According to PBEsol, Si: silicon with 1 C, 2 O and 1 H added, and 1 Si removed, structure 6a1e96 has an E_rel (start = 0) of -1.43 eV. At the DFT-r2SCAN level, HfO2: monoclinic HfO2 with 3 C, 1 F and 1 H added, and 3 O removed, in charge state +2, structure b155f9 shows an E_rel (start = 0) of -0.42 eV. According to PBEsol, SiO2: α-quartz with 3 C and 1 H added, and 3 Si removed, in charge state +1, structure 2c48ce has an E_rel (start = 0) of 0.95 eV. At the PBEsol level, WS2: monolayer WS2 with 3 S removed, structure 645b14 shows an E_rel (start = 0) of -0.30 eV.